compound; symmetry; system; functional; result
eldfellite-type NaV(SO4)2; -; temperature: 300 K; r2SCAN+U; median phonon group velocity (heat-carrying modes, minimum-κ direction) 1.4 km s⁻¹
NiPS3; C2/m; temperature: 300 K; r2SCAN+rVV10; "median phonon group velocity (heat-carrying modes, κ_max direction) 3.3 km s⁻¹; κ-weighted median phonon lifetime for transport along the most conductive direction 14 ps"
2H-CrSe2; -; temperature: 300 K; r2SCAN+rVV10; "median phonon group velocity (heat-carrying modes, minimum-κ direction) 1.4 km s⁻¹; median relaxation time τ of the heat carriers in the most thermally resistive direction 90 ps"
Cs2CaH4; I4/mmm; at 300 K; r²SCAN; "median phonon group velocity (heat-carrying modes, minimum-κ direction) 1.1 km s⁻¹; median relaxation time τ of the heat carriers in the most thermally resistive direction 40 ps"
RhGeTe3; R-3; at 300 K; r2SCAN+rVV10; "median phonon group velocity (heat-carrying modes, κ_max direction) 1.9 km s⁻¹; κ-weighted median phonon lifetime for transport along the most conductive direction 74 ps"
Ba2InGaS5; Cmc21; at 300 K; r2SCAN+rVV10; "median phonon group velocity (heat-carrying modes, minimum-κ direction) 2.0 km s⁻¹; median relaxation time τ of the heat carriers in the most thermally resistive direction 15 ps"
NaFe(SO4)2; C2/m; temperature: 300 K; r2SCAN+U; median group speed of heat-conducting phonon modes 2.8 km s⁻¹
MoTeSe; R3m; temperature: 600 K; r2SCAN+rVV10; "median phonon group velocity (heat-carrying modes, minimum-κ direction) 1.1 km s⁻¹; median relaxation time τ of the heat carriers in the most thermally resistive direction 54 ps"